Q: What does r²SCAN + SOC give for holes in the valence band of triclinic Sn5O2(PO4)2 (space group P-1, #2)?
A: The Seebeck coefficient (1e+18 cm⁻³ doping, 900 K) is 753 μV K⁻¹, the Seebeck coefficient (1e+19 cm⁻³ doping, 900 K) is 555 μV K⁻¹, the Seebeck coefficient (1e+20 cm⁻³ doping, 900 K) is 358 μV K⁻¹ and the Seebeck coefficient (1e+21 cm⁻³ doping, 900 K) is 174 μV K⁻¹.

Q: What does DFT (r2SCAN) give for BaPdWO6 (space group P312)?
A: The avg. Bader vol. (Ba) is 25.8 Å3, the avg. Bader vol. (Pd) is 11.2 Å3, the avg. Bader vol. (W) is 8.8 Å3 and the avg. Bader vol. (O) is 15.1 Å3.

Task: estimate the WC result for LaAu2ZnAl2 (space group P-3m1).
Answer: cell volume per atom 19.8 Å³ per atom

Task: estimate the HSE06 + SOC result for half-Heusler TaRhSn.
Answer: Seebeck coefficient S (undoped, DOS scattering, 900 K) -760 μV K⁻¹

Task: estimate the PET-OMAD-S (machine-learned potential) result for tetragonal MoRuAg (space group I4mm, #107).
Answer: lowest zone-center optical phonon frequency (negative if imaginary) 111.3 cm⁻¹

Task: estimate the r²SCAN+rVV10 with HSE06 band edges result for a LaMg (110)/ErAuSn (110) Schottky contact (remark: this method failed a lab check: a barrier's change between two metals on one substrate; 4f levels left out).
Answer: n-type barrier height 0.13 eV and p-type barrier height -0.11 eV

Q: What does r²SCAN+U give for orthorhombic Ca3MnO4 (space group Cmmm, #65)?
A: The formation energy per atom is -2.94 eV/atom.

Task: estimate the vdW-DF-C09 result for the (11-20) face of rhombohedral Ba2MgAu (space group R3m, #160) (14.2 Å film) (remark: doubtful: it includes the strain energy of another functional's geometry).
Answer: surface energy per unit area 0.72 J m-2

Task: estimate the hybrid DFT (HSE06) result for triclinic NaFe2(HPO4)(PO4) (space group P-1, #2).
Answer: ion-clamped dielectric constant 2.49, index of refraction (n) 1.58, optical birefringence 0.051, normal-incidence reflectance below the band gap 0.050 and electronic polarizability 14.6 Å³ per formula unit

Task: estimate the DFT (r2SCAN) result for MgCd7O8 (space group P3m1).
Answer: d_NN(Mg–O) 1.97 Å and d_NN(Cd–O) 2.18 Å

Q: What does DFT (r2SCAN) give for hexagonal Zr2BS (space group P63/mmc, #194)?
A: The avg. Bader vol. (Zr) is 13.3 Å3, the avg. Bader vol. (B) is 17.3 Å3 and the avg. Bader vol. (S) is 22.2 Å3.

Q: What does DFT (r2SCAN) give for CaCuZn2 (space group R3m)?
A: The color coordinate L* is 83, the CIELAB a* is 2, the b* value is 1 and the C* (CIELAB color) is 2.

Task: estimate the r²SCAN+U result for cubic Ra2CrTaO6 (space group Fm-3m, #225).
Answer: electron effective mass for density of states calculations 2.1 m0, N_c at room temperature 7.7e+19 per cm³, gap to the next-higher conduction band in the same spin channel 0.06 eV, m_h* 3.8 m0, m_h* (DOS) 4.6 m0 and N_v at room temperature 2.5e+20 per cm³

Q: What does r²SCAN+rVV10 give for the (001) surface of MgPSe2S (space group C2/m) (ending in 2 Se over S)?
A: The change in distance of the outermost Se atoms from the slab midplane on relaxation is 0.01 Å.

Task: estimate the hybrid DFT (HSE06) result for Mg on B's site next to a vacancy of B in h-BN (space group P63/mmc) (remark: Mg_B–v_B(-4) may not be converged; Mg_B–v_B can rearrange into a lower defect; v_B(-3) may not be converged; v_B can rearrange into a lower defect).
Answer: binding energy E_b for (Mg_B–V_B)[4-] formed from Mg_B[-] + V_B[3-] (isolated defects minus complex) 0.24 eV

Task: estimate the DFT (r2SCAN) result for monoclinic Ca2Co2Ge2C (space group C2/m, #12).
Answer: 11 component of the elastic stiffness tensor in Voigt notation 161 GPa, 12 component of the elastic stiffness tensor in Voigt notation 28.5 GPa, 13 component of the elastic stiffness tensor in Voigt notation 43.4 GPa, 22 component of the elastic stiffness tensor in Voigt notation 178 GPa, 23 component of the elastic stiffness tensor in Voigt notation 58.0 GPa and 33 component of the elastic stiffness tensor in Voigt notation 134 GPa

Task: estimate the r²SCAN+rVV10 result for monoclinic C2H7BF4N4O (space group P21/c, #14).
Answer: magnitude of C_Q(O) 7.81 MHz and highest NQR transition frequency for O 2.14 MHz

Task: estimate the hybrid DFT (HSE06) result for triclinic Sc2W2BC2 (space group P1, #1) (+0.8% biaxial strain in the (001) plane).
Answer: calculated band gap 0.00 eV

Q: What does r²SCAN+rVV10 give for hexagonal PrErH2Cl4 (space group P-6m2, #187)?
A: The cell volume per atom is 20.4 Å³ per atom.

Task: estimate the r²SCAN+U result for rhombohedral K2NaPu3O12 (space group R-3m, #166).
Answer: electric field gradient V_zz at K 0.153 ×10²¹ V/m², EFG asymmetry parameter η at the K site 0.01, magnitude of C_Q(K) 0.222 MHz, highest NQR transition frequency for K 0.111 MHz, electric field gradient V_zz at Na 0.098 ×10²¹ V/m² and EFG asymmetry parameter η at the Na site 0.00

Task: estimate the r²SCAN + SOC result for monoclinic BaSn2O3 (space group C2/c, #15).
Answer: thermoelectric power of the undoped crystal along its lowest-resistivity direction at 900 K 502 μV K⁻¹, S (undoped, second-best conducting axis, 900 K) -628 μV K⁻¹ and thermoelectric power of the undoped crystal along its least conducting principal axis at 900 K -164 μV K⁻¹

Q: What does Meep, on r²SCAN give for hexagonal MgNb2N3 (space group P63/mcm, #193) (gap: HSE06, wavelength: 248, period: 100, width: 27, height: 150)?
A: The wire-grid PER at 248 nm is 43.9 dB and the optical transmission through the wire-grid polarizer (WGP) at 248 nm is 50 %.

Task: estimate the hybrid DFT (HSE06) result for trigonal InAl3P3Bi (space group P3m1, #156).
Answer: lowest zone-center optical phonon frequency (negative if imaginary) 40.97 cm⁻¹

Task: estimate the HSE06 + SOC result for holes in the valence band of rhombohedral Bi3InSe6 (space group R3m, #160).
Answer: Seebeck coefficient (1e+18 cm⁻³ doping, 900 K) -94 μV K⁻¹, Seebeck coefficient (1e+19 cm⁻³ doping, 900 K) 151 μV K⁻¹, Seebeck coefficient (1e+20 cm⁻³ doping, 900 K) 193 μV K⁻¹ and Seebeck coefficient (1e+21 cm⁻³ doping, 900 K) 123 μV K⁻¹

Task: estimate the r²SCAN+rVV10 result for orthorhombic CeEuTe6 (space group Amm2, #38).
Answer: Ce-site μ_spin magnitude (incl. SOC) 0.85 μB and Eu-site μ_spin magnitude (incl. SOC) 6.63 μB

Q: What does r²SCAN+rVV10 with HSE06 band edges give for Sr at the Ag position in tetragonal Ag2HgI4 (space group P-42m, #111)?
A: The ε(0/+) − E_v is 1.15 eV, the E_c − ε(0/+) is 0.88 eV, the ε(-/0) − E_v is 1.40 eV and the E_c − ε(-/0) is 0.63 eV.

Task: estimate the r²SCAN+rVV10 result for rhombohedral BiSiSe3 (space group R-3, #148).
Answer: incompressibility 28 GPa

Task: estimate the PBEsol + SOC result for hexagonal Zr5CuBi3 (space group P63/mcm, #193).
Answer: electrical resistivity along the a axis at room temperature 110 μΩ-cm and resistivity parallel to c at room temperature 25 μΩ-cm

Task: estimate the r²SCAN+U+rVV10 result for trigonal KCuMn2Br8 (space group P-3, #147).
Answer: D(E_F) 0.15 per eV per atom

Task: estimate the HSE06 + SOC result for holes in the valence band of α-Y2Si2O7 (space group P-1, #2) (remark: The holes are so heavy that they may hop rather than move in bands, which the calculation assumes).
Answer: largest ratio of power factor to scattering time at room temperature 2.0 ×10¹⁰ W/(m K² s), largest ratio of power factor to scattering time at 600 K 2.6 ×10¹⁰ W/(m K² s) and largest ratio of power factor to scattering time at 900 K 3.1 ×10¹⁰ W/(m K² s)

Q: What does r²SCAN+rVV10 shifted to the HSE06 gap give for K3ScTe3 (space group C2/m)?
A: The refractive index in the long-wavelength limit is 2.07, the ion-clamped dielectric constant is 4.26, the real part of the complex refractive index at 589 nm is 2.22, the Δn (long-wavelength limit) is 0.106, the Δn(589 nm) is 0.150 and the threshold energy for direct absorption of 1 per micrometer is 3.14 eV.

Task: estimate the r²SCAN+rVV10 result for the (331) face of C15 SrPt2.
Answer: surface energy per unit area 1.48 J m-2